Calculated properties

r2SCAN predicts that Ag2BiZnF8 (P2/m) has an elastic stiffness constant C46 of 2.6 GPa.
r2SCAN+U gives Fe1 Li1 O8 Se2 (C2/m) an elastic stiffness constant C11 of 98.4 GPa, an elastic stiffness constant C12 of 44.6 GPa, an elastic stiffness constant C13 of 15.6 GPa, an elastic stiffness constant C22 of 190 GPa, an elastic stiffness constant C23 of 20.9 GPa and an elastic stiffness constant C33 of 47.2 GPa.
r2SCAN predicts that BaAg2RuF8 (P2/m) has an elastic stiffness constant C46 of -3.9 GPa.
r2SCAN+rVV10 predicts that Al1 Bi1 Cl6 (P21/c) has an elastic stiffness constant C11 of 25.2 GPa, an elastic stiffness constant C12 of 10.7 GPa, an elastic stiffness constant C13 of 7.8 GPa, an elastic stiffness constant C22 of 26.8 GPa, an elastic stiffness constant C23 of 8.3 GPa and an elastic stiffness constant C33 of 14.7 GPa.